WV3Se8 (Cm)
functional: HSE06+D3(BJ)
remark: other calculations of this phase find no net moment
total magnetic moment: 2.98 μB/formula unit